DFT results

- Cd2(SO4)(OH)2 [C2/c]: r2SCAN maximum phonon frequency 3674 1/cm, frequency of the uppermost LO branch as q → 0 3674 1/cm, mean vibrational frequency 645 1/cm, θ_D (from mean phonon frequency) 1236 K, largest gap in the vibrational density of states (VDOS) 2473 1/cm, vibrational zero-point energy 119.9 meV atom⁻¹
- LaP5O14 [Pmna]: r2SCAN V_zz(La) 10.3 ×10²¹ V/m², lanthanum electric field gradient (EFG) asymmetry parameter 0.82, magnitude of C_Q(La) 51.2 MHz, highest NQR transition frequency for La 10.2 MHz
- monoclinic ZrO2 [P21/c], Al on Zr's site next to Si on Zr's site: PBE0 (remark: the host may rearrange around Al_Zr–Si_Zr(+2); the host may rearrange around Al_Zr(+1)) complex binding energy for Al_Zr⁺¹ + Si_Zr⁺¹ ⇌ (Al_Zr-Si_Zr)⁺² (positive if bound) 0.74 eV
- rubidium copper vanadium sulfide (Rb2CuVS4) [Fddd]: HSE06 calculated lowest direct band-gap energy E_dir 2.614 eV